Calculated properties

| Compound | Space group | Functional | Result |
|---|---|---|---|
| Hf5NbIn2 | I4/mmm | r²SCAN | quadrupole coupling size (In) 236 MHz; highest NQR line (In) 39.4 MHz |
| BaCu2Ge2O7 | Pnma | r2SCAN+U | quadrupole coupling size (Cu) 43.0 MHz; highest NQR line (Cu) 21.8 MHz; field gradient Vzz (Ge) 7.95 ×10²¹ V/m²; field gradient's asymmetry (Ge) 0.71; quadrupole coupling size (Ge) 37.7 MHz; highest NQR line (Ge) 6.02 MHz |
| LaPdPtGa | P-6m2 | r²SCAN | quadrupole coupling size (Ga) 39.8 MHz; highest NQR line (Ga) 19.9 MHz |
| SrCaPd5Ge2 | P4/mmm | r²SCAN | quadrupole coupling size (Ca) 2.06 MHz; highest NQR line (Ca) 0.440 MHz; field gradient Vzz (Ge) 4.61 ×10²¹ V/m²; field gradient's asymmetry (Ge) 0.00; quadrupole coupling size (Ge) 21.8 MHz; highest NQR line (Ge) 3.64 MHz |
| La2RuGa | P21/m | r²SCAN | quadrupole coupling size (Ga) 14.3 MHz; highest NQR line (Ga) 7.28 MHz |
| SrMg2Cu9 | P63/mmc | r²SCAN | quadrupole coupling size (Mg) 0.451 MHz; highest NQR line (Mg) 0.135 MHz |
| Ti2GaC | R-3m | r²SCAN | quadrupole coupling size (Ga) 68.1 MHz; highest NQR line (Ga) 34.1 MHz; field gradient Vzz (C) 0.12 ×10²¹ V/m²; field gradient's asymmetry (C) 0.00 |
| LaRhZn | P-62m | r²SCAN | quadrupole coupling size (Zn) 8.66 MHz; highest NQR line (Zn) 2.60 MHz |
| Nb2Ni2Ir | P4/mbm | r²SCAN | quadrupole coupling size (Ni) 26.6 MHz; highest NQR line (Ni) 13.6 MHz |
| CaEuAu2Bi2 | P3m1 | r2SCAN+rVV10 | quadrupole coupling size (Eu) 70.6 MHz; highest NQR line (Eu) 21.2 MHz |
| Ba2Bi3Sb2 | C2/m | r2SCAN+rVV10 | quadrupole coupling size (Sb) 330 MHz; highest NQR line (Sb) 89.1 MHz |
| La2CoAgIn | P4/mmm | r²SCAN | quadrupole coupling size (Co) 130 MHz; highest NQR line (Co) 27.8 MHz; field gradient Vzz (Ag) -3.41 ×10²¹ V/m²; field gradient's asymmetry (Ag) 0.00; field gradient Vzz (In) -36.4 ×10²¹ V/m²; field gradient's asymmetry (In) 0.00 |
| Bi2ScIrO8 | Cmmm | r²SCAN | quadrupole coupling size (Sc) 31.3 MHz; highest NQR line (Sc) 6.70 MHz |
| LaPd2Sb2 | I4/mmm | r²SCAN | quadrupole coupling size (Pd) 4.90 MHz; highest NQR line (Pd) 1.47 MHz; field gradient Vzz (Sb) 21.1 ×10²¹ V/m²; field gradient's asymmetry (Sb) 0.00; quadrupole coupling size (Sb) 277 MHz; highest NQR line (Sb) 83.1 MHz |
| CrV2Te6 | C2/m | r2SCAN+rVV10 | quadrupole coupling size (Cr) 4.06 MHz; highest NQR line (Cr) 2.18 MHz |
| K3CrNp3S8 | R-3m | r2SCAN+rVV10 | quadrupole coupling size (Cr) 3.28 MHz; highest NQR line (Cr) 1.64 MHz |